DFT results

La3Si2 in P4/mbm
functional: DFT (LDA)
unit cell dimension a: 7.770 angstrom
unit-cell parameter c: 4.325 angstrom
measured: a = 7.87, c = 4.5 Å

RhHgKCl6 in P-31c
functional: r²SCAN+rVV10
remark: has imaginary modes
softest phonon mode frequency (negative if unstable): -11 cm^-1
upper limit of the phonon spectrum: 334 cm^-1
zone-center wavenumber νLO of the highest longitudinal mode: 334 cm^-1

Im-3m Ta(111) on P-3m1 CaMg2N2(0001)
functional: r²SCAN+rVV10 with HSE06 band edges
remark: this method failed a lab check: a barrier's change between two metals on one substrate
barrier height ΦBn: 1.03 eV
barrier height ΦBp: 2.28 eV

Ir deposited on AlP(001)
functional: r²SCAN with HSE06 band edges
remark: this method failed a lab check: a barrier's change between two contacts on one III–V crystal; this method failed a lab check: a barrier's change between two nitrides or other such compounds on Si or Ge
barrier height ΦBn: 0.61 eV
barrier height ΦBp: 1.65 eV

MgBaGe in P4/nmm
functional: HSE12+SOC
D(E) averaged from about 0.4 eV below to about 0.4 eV above EF: 0.064 states/eV per atom

LaCuNb2O7 in I-4m2
functional: DFT-r2SCAN
magnetic moment per atom: 0.0 Bohr magnetons per atom

orthorhombic BaCO3 in Pnma, N-for-O substitution (N_{O}), Wyck. 4c, x/a = 0.09, y/b = 0.25, z/c = 0.6
functional: r²SCAN with HSE06 band edges
remark: further charges may be stable
transition level ε(0/1-) measured from the VBM: 3.14 eV
transition level ε(0/1-) measured down from the CBM: 3.13 eV

adamite-type Co2PO5H
functional: r²SCAN+U+rVV10
bulk modulus: 99 GPa

Ta10Sr17S42 in P1
functional: r²SCAN+rVV10
energy above the hull (EAH): 6 meV/atom
cohesion energy: 5.36 eV per atom
crystal density: 4.35 g/cc
formation energy with SOC: -1.802 eV per atom

melt-quenched amorphous Ge36Se34As30
functional: r²SCAN with HSE06's shift
remark: a learned potential made the glass
refractive index (1550 nm): 3.710

CuRb2Cl2Br2 in Cmce
functional: PET-OMat-S (machine-learned potential)
formation enthalpy: -1.4 eV per atom

ruthenocene (C10H10Ru), sheared by +3% between the [100] and [001] axes
functional: r²SCAN+D3(BJ)
conduction-band effective mass: 1.36 m_0